{"compound": "orthorhombic WRh2", "space_group": "Pnma", "method": "PET-OMAD-S (machine-learned potential)", "cell volume V (12 atoms) [Å³]": 169.0, "volume per atom [Å³]": 14.09}
{"compound": "tetragonal SrAlGaGe2", "space_group": "I-4m2", "method": "GGA-PBEsol", "cell volume V [Å³]": 215.0, "number of atoms in the cell": 10, "volume per atom [Å³]": 21.50}
{"compound": "rhombohedral BaCa2Zn2CdIn", "space_group": "R3m", "method": "optB88-vdW", "cell volume V (hexagonal axes, Z = 3) [Å³]": 607.8}
{"compound": "hexagonal GaHf11N12", "space_group": "P-62m", "method": "r²SCAN", "cell volume V (Z = 3) [Å³]": 863.3, "volume per atom [Å³]": 11.99}
{"compound": "monoclinic Au4PdIn", "space_group": "C2/m", "method": "r2SCAN+SOC", "cell volume V [Å³]": 209.0, "number of formula units Z": 2, "volume per atom [Å³]": 17.42}
{"compound": "rhombohedral AlGaN2", "space_group": "R-3m", "method": "PET-OMat-S (machine-learned potential)", "cell volume V (hexagonal axes) [Å³]": 108.9, "number of formula units Z": 3, "volume per atom [Å³]": 9.074}
{"compound": "orthorhombic Zr6AlGaN2", "space_group": "Amm2", "method": "GGA-PBEsol", "cell volume V (20 atoms) [Å³]": 338.3}
{"compound": "tetragonal MnRh2Ga4", "space_group": "P4/mmm", "method": "SevenNet-l3i5 (machine-learned potential)", "cell volume V [Å³]": 106.5, "number of formula units Z": 1}
{"compound": "tetragonal Ta2Co3Al", "space_group": "P4/mmm", "method": "TM", "cell volume V (6 atoms) [Å³]": 77.63}
{"compound": "orthorhombic Fr2NbNiS4", "space_group": "Fddd", "method": "r2SCAN+rVV10", "cell volume V [Å³]": 1983, "number of atoms in the cell": 64}
{"compound": "tetragonal LaCoSi", "space_group": "P4/nmm", "method": "GGA-PBE", "cell volume V (6 atoms) [Å³]": 120.5, "volume per atom [Å³]": 20.08}
{"compound": "monoclinic AgZnAlSe3", "space_group": "Cc", "method": "PET-OMAD-S (machine-learned potential)", "cell volume V [Å³]": 565.2, "number of formula units Z": 4}
{"compound": "tetragonal Rb2MgBr2Cl2", "space_group": "I4/mmm", "method": "GGA-PBEsol", "cell volume V (14 atoms) [Å³]": 420.9}
{"compound": "MnP-type PtGe", "method": "LAK", "cell volume V [Å³]": 137.1, "number of atoms in the cell": 8}
{"compound": "Sc2Pd3Ag", "space_group": "P4mm", "method": "r²SCAN", "cell volume V (6 atoms) [Å³]": 103.8}
{"compound": "tetragonal LaRhAsO", "space_group": "P4/nmm", "method": "MACE-MPA-0 (machine-learned potential)", "cell volume V (8 atoms) [Å³]": 144.3}